Formula	Symmetry	Case	Functional	Remark	Result
Y4Ru3Ag	P4/mmm	-	r²SCAN	-	reflectance (450 nm) 41 %; reflectance (550 nm) 48 %; reflectance (633 nm) 48 %; reflectance (650 nm) 49 %
Np3Te4	I-43d	-	vdW-DF2	-	largest spin moment on one atom 4.122 μB
Lu7Ni2Te2	Imm2	-	r²SCAN	-	electrons per atom (filled shells, Te 5s) 1.6; band centre from the Fermi level (filled shells, Te 5s) -12.52 eV; electrons per atom (filled shells, Te 5p) 4.4; band centre from the Fermi level (filled shells, Te 5p) -4.21 eV
Y4Si2O7S3	I41/amd	nitrogen incorporated on the oxygen sublattice, site 8e at 0 0.25 0.15	r²SCAN with HSE06 band edges	further charges may be stable	zero phonon line (electron capture at charge 0) 2.61 eV; relaxation energy (electron capture at charge 0) 0.76 eV; mean phonon energy (electron capture at charge 0) 54 meV; lower bound on the Huang Rhys factor (electron capture at charge 0) 13.9; classical barrier to nonradiative capture (electron capture at charge 0) 1.14 eV; emission peak if radiative (electron capture at charge 0) 1.86 eV